Computed values

## MnTiO3 in R3c
derived from displacements and Berry phases for the dielectric response (r2SCAN+U) results
lowest polar phonon frequency: 183 cm⁻¹